Computed values

Formula, Space group, System, Functional, Remark, Result
antimony(III) sulfide, "C2/m, No. 12", "H at an interstitial site (H_i), in the growth limit that most favours this defect", r2SCAN+rVV10 with HSE06 band edges, -, E_form at the VBM (q = +1) -0.01 eV; E_form at the VBM (q = -1) 2.40 eV
Zn2Ti3O8, P4332, "interstitial O, in the growth that favours it most", r2SCAN with HSE06 band edges, -, E_form at the VBM (q = -2) 8.40 eV
HoPdBi, "F-43m, No. 216", "Bi-site Sn (SnBi), in the growth limit that most favours this defect", r2SCAN with HSE06 band edges, "Its formation energy is below zero at every Fermi level, so either the crystal takes up this defect in bulk, or a competing phase that would limit it isn't listed", E_form at the VBM (q = 0) -0.29 eV; E_form at the VBM (q = -1) -0.28 eV
spurrite (Ca5Si2O8(CO3)), -, "O vacancy defect (VO), Wyck. 4e, frac. coords 0.03 0.15 0.62, defect's lowest-energy growth limit", r2SCAN with HSE06 band edges, further charges may be stable, E_form at the VBM (q = +1) 0.05 eV; E_form at the VBM (q = 0) 3.42 eV
lanthanum oxysulphate, "C2/c, No. 15", "O-site C (CO), 8f position, fractional coordinates 0.09, 0.37, 0.79, synthesis conditions most favouring the defect", r2SCAN with HSE06 band edges, further charges may be stable, E_form at the VBM (q = +4) -4.90 eV; E_form at the VBM (q = +3) -2.62 eV; E_form at the VBM (q = +2) -0.91 eV; E_form at the VBM (q = +1) 3.17 eV; E_form at the VBM (q = 0) 5.53 eV; E_form at the VBM (q = -1) 8.50 eV
YWN3, "C2/c, No. 15", "W on the N site (WN), 8f position, fractional coordinates 0.13, 0.24, 0.15, synthesis conditions most favouring the defect", r2SCAN with HSE06 band edges, further charges may be stable, E_form at the VBM (q = +2) 0.76 eV; E_form at the VBM (q = +1) 2.61 eV; E_form at the VBM (q = 0) 5.58 eV; E_form at the VBM (q = -1) 8.25 eV; E_form at the VBM (q = -2) 11.30 eV; E_form at the VBM (q = -3) 14.66 eV
Na4Pt3TiO8, C2/m, "interstitial H, in the growth that favours it most", r2SCAN with HSE06 band edges, further charges may be stable, E_form at the VBM (q = +1) -0.24 eV
Bi2GeO5, Cmc21, "F on O's site, site 8b at 0.1 0.17 0.41, in the growth that favours it most", r2SCAN with HSE06 band edges, -, E_form at the VBM (q = +1) -1.52 eV; E_form at the VBM (q = -1) 4.17 eV